1. trigonal HfZrN in P-3m1, point defect V_N^0, N-rich conditions: r2SCAN ΔEf 3.95 eV
2. CsRbGa2Cl8 in R-3: r2SCAN+rVV10 energy above hull (E_hull) 8 meV atom⁻¹, cohesion energy 3.33 eV/atom, density 2.86 g cm⁻³
3. cubic Ba4TiAs4 in P-43n: HSEsol computed VBM–CBM gap 1.54 eV
4. orthorhombic V5WMo6 in Immm: r2SCAN density of states at the Fermi level with spin-orbit coupling 0.53 per eV per atom